Computed values

| formula | space group | case | method | remark | result |
|---|---|---|---|---|---|
| Ru₂CrSb | Fm3̄m | - | DFT (r2SCAN) | - | spectral position of the reflectivity minimum 400 nm; reflectivity at the dip 47 % |
| NiAlSi | Pnma | - | DFT (r2SCAN) | - | DOS at E_F 0.30 per eV per atom |
| NaHf₂(AsO₄)₃ | R3̄c | Na_{Hf} | r2SCAN with HSE06 band edges | further charges may be stable | no-phonon line energy for electron trapping by the defect in charge state -2 3.98 eV; reorganization energy for electron capture by the q = -2 defect 1.45 eV; avg. phonon energy (e⁻ capture at q = -2) 71 meV; classical barrier for nonradiative electron capture in the -2 charge state 1.11 eV; emission peak energy for radiative electron capture in charge state -2 2.53 eV; 300 K emission peak width (FWHM) for capture of a CBM electron by the -2 charge state 0.81 eV |
| Pr₂BC | C2/m | - | r2SCAN+rVV10 | - | average QTAIM charge of Pr 1.15 e; average QTAIM charge of B 0.02 e; average QTAIM charge of C -2.32 e |
| Fe₃AuAl₄ | P4/mmm | - | DFT (r2SCAN) | - | total m_s (with SOC) 1.88 μB per formula unit |
| Ta(110)/Y₂O₃(110) interface | - | - | r2SCAN+rVV10 | this method failed a lab check: a work of adhesion's change between two substrates | work of separation W_sep 1.80 J/m^2; work of adhesion (capped at twice the metal surface energy) 1.80 J/m^2; equilibrium contact angle 112 degrees |
| CsCl-type europium monotelluride | - | - | r2SCAN+rVV10 | - | spectral reflectance R(λ) at 450 nm 28 %; spectral reflectance R(λ) at 550 nm 30 %; spectral reflectance R(λ) at 633 nm 27 %; spectral reflectance R(λ) at 650 nm 27 % |
| CrMn₂Co | P4/mmm | - | DFT (r2SCAN) | - | compression modulus 120 GPa |
| Rb₂PuBr₄Cl₂ | C2/m | - | r2SCAN+rVV10 shifted to the HSE06 gap | - | index of refraction at 589 nm along a principal axis tilted 33° from a 1.88; principal refractive index at 589 nm (4° from b) 1.95; refractive index (589 nm, 27° from c) 1.97 |
| KPbYCl6 | P-31c | - | r2SCAN+rVV10 | - | K 3p PDOS per atom integrated over occupied states 6.0; VBM-referenced center of mass of the occupied K 3p partial DOS -11.37 eV; Pb 6s PDOS per atom integrated over occupied states 2.0; VBM-referenced center of mass of the occupied Pb 6s partial DOS -5.46 eV; Pb 6p PDOS per atom integrated over occupied states 1.2; Y 4d PDOS per atom integrated over occupied states 1.6 |
| amorphous Ga2O3 on monolayer MoS2 | - | - | dielectric-dependent PBE0 | a learned potential made the glass; this method failed its lab check | theoretical gate dielectric bandgap 4.686 eV |
| Cs₂W₃O₉(TeO₃) | P6₃ | - | HSEsol | - | second-order elastic constant C33 50.1 GPa; second-order elastic constant C44 17.5 GPa; second-order elastic constant C66 50.3 GPa |
| Ru₆ZnSi₅ | Immm | - | DFT (r2SCAN) | - | stiffness matrix element C11 426 GPa; stiffness matrix element C12 159 GPa; stiffness matrix element C13 232 GPa; stiffness matrix element C22 484 GPa; stiffness matrix element C23 159 GPa; stiffness matrix element C33 423 GPa |
| potassium dithionate | P321 | - | DFT (r2SCAN) | - | compression modulus 15 GPa |
| Ni₂MnSe₃ | Pmmn | double counting: fixed, kelvin: 600 | PBEsol+DMFT at 600 K with a fixed double counting | - | magnetic-ion contribution to the states at the poorer edge of the DMFT gap (0 if there is no gap or a wide band sets it) 0.00 % |
| ordered CoSe₁.₅S₀.₅ | C2/m | - | r2SCAN+rVV10 | - | E_form -0.32 eV atom⁻¹ |